{"compound": "tetragonal Co5 Fe3", "space_group": "No. 107", "method": "r²SCAN", "colour CIELAB (L*)": 78, "colour CIELAB (a*)": 2, "colour CIELAB (b*)": 2, "colour CIELAB (C*)": 3}
{"compound": "tetragonal La1 Mg2 Ni2", "space_group": "No. 139", "method": "r²SCAN", "remark": "metallic, and in good metals electrons carry most of the heat", "bulk over shear modulus": 3.46, "longitudinal sound speed [km/s]": 4.23, "transverse sound speed [km/s]": 1.93, "mean sound speed [km/s]": 2.18, "Debye temperature [K]": 241, "minimum lattice thermal conductivity [W/(m K)]": 0.62}
{"compound": "MgHf4Zn", "space_group": "P4/mmm", "method": "r²SCAN", "states at Fermi level with spin-orbit coupling [per eV per atom]": 0.73, "cohesive energy with spin-orbit coupling [eV/atom]": 4.63}
{"compound": "scheelite ScVO4", "system": "(001) biaxial strain, ε∥ = +1.5%, ε⊥ = 0", "method": "r²SCAN", "lowest optical phonon at the zone centre (negative if imaginary) [cm⁻¹]": 175.4, "mean electronic relative permittivity": 5.497, "long-wavelength refractive index (mean over directions)": 2.345, "birefringence (extraordinary less ordinary index)": -0.165}
{"compound": "cubic Be3 Mg1 Te4", "space_group": "No. 215", "method": "HSE", "calculated band gap [eV]": 2.85}
{"compound": "Ca2Si3", "space_group": "Immm", "method": "r²SCAN", "formation energy [eV per atom]": -0.36}
{"compound": "cubic Cr1 F6 Sr1", "space_group": "No. 225", "method": "r²SCAN", "largest spin moment on one atom [μB]": 1.779}
{"compound": "LaCuO2", "space_group": "P63/mmc", "method": "r²SCAN", "lowest optical phonon at the zone centre (negative if imaginary) [cm⁻¹]": 34.58, "mean lattice thermal conductivity at 300 K [W/(m K)]": 12.46, "lattice thermal conductivity across the c axis at 300 K [W/(m K)]": 12.10, "lattice thermal conductivity along the c axis at 300 K [W/(m K)]": 13.16, "mean lattice thermal conductivity at 300 K with a single isotope of each element [W/(m K)]": 12.50}
{"compound": "ZrTaAl", "space_group": "Imma", "method": "r²SCAN", "formation energy [eV per atom]": -0.30}
{"compound": "trigonal Co5 Pd1", "space_group": "No. 164", "system": "with the lattice vectors of Ir5Pd", "method": "WC", "net magnetic moment [μB per atom]": 1.59}
{"compound": "tetragonal Fe2 Ge2 Nd1", "space_group": "No. 139", "method": "r²SCAN", "resistivity times mean free path along worst axis [×10⁻¹⁶ Ω m²]": 19.5, "spin polarisation of current [%]": 62}
{"compound": "CsRhTe2", "space_group": "R-3m", "method": "r2SCAN+rVV10", "energy above hull [meV/atom]": 39, "cohesive energy [eV/atom]": 3.63, "density [g/cm³]": 6.71, "formation energy with spin-orbit coupling [eV/atom]": -0.716}
{"compound": "tetragonal Sc3 Y1 Zn4", "space_group": "No. 123", "method": "r²SCAN", "colour CIELAB (L*)": 75, "colour CIELAB (a*)": 2, "colour CIELAB (b*)": 2, "colour CIELAB (C*)": 3}
{"compound": "MoMnNi6", "space_group": "P-6m2", "method": "MACE-MPA-0 (machine-learned potential)", "formation energy [eV per atom]": -0.09}
{"compound": "monoclinic Ga1 O12 Rb2 Si4 Y1", "space_group": "No. 15", "method": "r²SCAN", "mean Bader charge (Rb) [e]": 0.89, "mean Bader charge (Y) [e]": 2.33, "mean Bader charge (Ga) [e]": 2.00, "mean Bader charge (Si) [e]": 3.33, "mean Bader charge (O) [e]": -1.62}
{"compound": "rhombohedral O8 V3 Zn2", "space_group": "No. 166", "method": "r2SCAN+U shifted to the HSE06 gap", "onset of direct absorption at 1 per μm [eV]": 2.75, "calculated onset above band gap [eV]": 0.10, "onset of direct absorption at 10 per μm [eV]": 2.76, "direct absorption at 589 nm [per μm]": 0.00, "efficiency of an ideal solar cell 0.5 μm thick by direct absorption [%]": 7.5}
{"compound": "tetragonal K2 Li1 S4 Sb1", "space_group": "No. 121", "method": "r2SCAN+rVV10 shifted to the HSE06 gap", "onset of direct absorption at 1 per μm [eV]": 3.64, "calculated onset above band gap [eV]": 0.14, "onset of direct absorption at 10 per μm [eV]": 3.82, "direct absorption at 589 nm [per μm]": 0.00, "efficiency of an ideal solar cell 0.5 μm thick by direct absorption [%]": 0.8}
{"compound": "BaSr2Au4", "space_group": "I-42d", "method": "r²SCAN", "field gradient Vzz (Ba) [×10²¹ V/m²]": -3.88, "field gradient's asymmetry (Ba)": 0.00, "quadrupole coupling size (Ba) [MHz]": 22.1, "highest NQR line (Ba) [MHz]": 11.1, "field gradient Vzz (Sr) [×10²¹ V/m²]": -1.01, "field gradient's asymmetry (Sr)": 0.97}
{"compound": "rhombohedral Ca4 H1 I1 N2", "space_group": "No. 166", "method": "GGA-PBEsol", "lowest optical phonon at the zone centre (negative if imaginary) [cm⁻¹]": 64.93, "mean electronic relative permittivity": 5.723, "long-wavelength refractive index (mean over directions)": 2.392, "birefringence (extraordinary less ordinary index)": -0.011}
{"compound": "tetragonal Ba1 Ga4", "space_group": "No. 139", "method": "r²SCAN", "density of states within about 0.2 eV of the Fermi level [states/eV per atom]": 0.241}
{"compound": "cubic Al4 Sc1 Ti1", "space_group": "No. 216", "method": "LAK", "volume [Å³ per atom]": 17.0}
{"compound": "hexagonal Au2 Ca1", "space_group": "No. 191", "method": "r²SCAN", "interband ε2 (3 eV)": 8.9, "interband ε2 (5 eV)": 4.3}
{"compound": "orthorhombic Si1 Te1", "space_group": "No. 36", "system": "2D slab, thickness of 3 layers", "method": "r2SCAN+D4", "cleavage energy [J/m²]": 0.25}
{"compound": "KPb2UBr8", "space_group": "P2/m", "method": "r2SCAN+U shifted to the HSE06 gap", "refractive index at long wavelengths": 1.95, "electronic permittivity": 3.82, "refractive index at 589 nm": 2.06, "birefringence at long wavelengths": 0.053, "birefringence at 589 nm": 0.071, "onset of direct absorption at 1 per μm [eV]": 2.45}